First-principles data

| formula | space group | case | method | remark | result |
|---|---|---|---|---|---|
| La4PAsSb2 | P2/m | - | HSE06 | - | electronic density of states near the Fermi level (within about 0.2 eV) 0.058 states/eV per atom |
| gold zinc silicide Au5Zn4Si | P4/mmm | - | PBEsol | - | electronic density of states near the Fermi level (within about 0.2 eV) 0.245 states/eV per atom; isotropic shear modulus μ (Hill approximation) 25.12 GPa; polycrystalline Young's modulus (Hill) 71.02 GPa; elastic modulus C11 144.6 GPa; elastic modulus C12 126.0 GPa; elastic modulus C13 134.1 GPa |
| calcium aluminum silicide Ca3Al2Si2 | Immm | (010) facet, 8.9 Å film | PBEsol | doubtful | electronic density of states near the Fermi level (within about 0.2 eV) 0.538 states/eV per atom |
| hafnium tantalum vanadium carbide HfTa2VC3 | R3m | - | OFR2 | - | electronic density of states near the Fermi level (within about 0.2 eV) 0.736 states/eV per atom |
| TaVPt6 | Cmmm | - | vdW-DF | - | electronic density of states near the Fermi level (within about 0.2 eV) 0.615 states/eV per atom; spin polarisation near the Fermi level 25.76 %; maximum atom-resolved spin moment 1.135 μB |
| intermetallic Co3Rh5 | P4/mmm | - | PBEsol | - | electronic density of states near the Fermi level (within about 0.2 eV) 1.543 states/eV per atom; spin polarisation near the Fermi level 0.57 %; maximum atom-resolved spin moment 1.431 μB |
| intermetallic MnGaAl3 | Imma | +1.5% biaxial strain in the (001) plane | r2SCAN | - | electronic density of states near the Fermi level (within about 0.2 eV) 0.370 states/eV per atom; spin polarisation near the Fermi level -8.69 %; maximum atom-resolved spin moment 1.991 μB |
| intermetallic ScAgCd2 | Fm-3m | - | HSE03 | - | electronic density of states near the Fermi level (within about 0.2 eV) 0.408 states/eV per atom; avg. Fermi velocity vF 6.407 10⁵ m/s; isotropic shear modulus μ (Hill approximation) 24.68 GPa; polycrystalline Young's modulus (Hill) 66.48 GPa; elastic modulus C11 80.27 GPa; elastic modulus C12 68.22 GPa |
| intermetallic TaRhNi4 | F-43m | +2% biaxial strain in the (111) plane | optB88-vdW | - | electronic density of states near the Fermi level (within about 0.2 eV) 1.134 states/eV per atom |
| intermetallic MgYPd | P-62m | - | LDA | - | electronic density of states near the Fermi level (within about 0.2 eV) 0.794 states/eV per atom |
| intermetallic Y2TiCu6 | P6/mmm | - | HSE06 | - | electronic density of states near the Fermi level (within about 0.2 eV) 0.608 states/eV per atom |
| intermetallic Zr2MoAu | Fm-3m | - | r2SCAN-L | - | electronic density of states near the Fermi level (within about 0.2 eV) 0.792 states/eV per atom; avg. Fermi velocity vF 4.168 10⁵ m/s |
| intermetallic PdRh2Pt | I-4m2 | - | WC | - | electronic density of states near the Fermi level (within about 0.2 eV) 1.712 states/eV per atom; avg. Fermi velocity vF 3.187 10⁵ m/s |
| LaNiGe2Sn | I4mm | on the lattice of LaPtGe2Sn | HSE06 | - | electronic density of states near the Fermi level (within about 0.2 eV) 0.224 states/eV per atom |
| intermetallic TiRhNiCu | Pmmm | - | WC | - | electronic density of states near the Fermi level (within about 0.2 eV) 0.274 states/eV per atom; avg. Fermi velocity vF 2.997 10⁵ m/s |
| RuSi | C2/m | - | r2SCAN | - | electronic density of states near the Fermi level (within about 0.2 eV) 0.871 states/eV per atom; avg. Fermi velocity vF 3.194 10⁵ m/s; direction-averaged Drude plasma frequency 4.787 eV; ρ × λ (directional average) 8.853 10⁻¹⁶ Ω m² |
| φ-In2Ag | I4/mcm | -0.75% uniaxial strain along [001] | PBEsol | - | electronic density of states near the Fermi level (within about 0.2 eV) 0.393 states/eV per atom |
| YGe3 | Cmcm | at 2 GPa | HSE06 | - | electronic density of states near the Fermi level (within about 0.2 eV) 0.289 states/eV per atom; isotropic shear modulus μ (Hill approximation) 63.08 GPa; polycrystalline Young's modulus (Hill) 153.1 GPa; ν_VRH 0.214; aggregate compressional wave velocity VP 5.222 km/s; polycrystalline shear wave velocity 3.151 km/s |
| Nb2WAu2 | I4/mmm | - | HSE06 | - | electronic density of states near the Fermi level (within about 0.2 eV) 0.416 states/eV per atom |
| intermetallic NbRhCo4 | F-43m | - | PBEsol | - | electronic density of states near the Fermi level (within about 0.2 eV) 1.582 states/eV per atom; spin polarisation near the Fermi level -62.90 %; isotropic shear modulus μ (Hill approximation) 98.34 GPa; polycrystalline Young's modulus (Hill) 259.8 GPa; elastic modulus C11 368.0 GPa; elastic modulus C12 179.1 GPa |
| L10 VIr | P4/mmm | - | r2SCAN | - | electronic density of states near the Fermi level (within about 0.2 eV) 1.042 states/eV per atom; avg. Fermi velocity vF 4.502 10⁵ m/s; isotropic shear modulus μ (Hill approximation) 126.7 GPa; polycrystalline Young's modulus (Hill) 332.8 GPa; elastic modulus C11 524.8 GPa; elastic modulus C12 141.7 GPa |
| intermetallic Ti2Pd | - | (101)-oriented film, about 12 Å thick, with Mg for the outermost Ti | HSE06 | - | electronic density of states near the Fermi level (within about 0.2 eV) 0.612 states/eV per atom |
| Ta2VFe | P4/mmm | (110) surface, 4.3 Å film | HSE06 | - | electronic density of states near the Fermi level (within about 0.2 eV) 0.503 states/eV per atom; spin polarisation near the Fermi level -27.14 %; maximum atom-resolved spin moment 2.297 μB |
| intermetallic TaCo | P4/mmm | - | LDA | - | electronic density of states near the Fermi level (within about 0.2 eV) 0.996 states/eV per atom; avg. Fermi velocity vF 4.418 10⁵ m/s |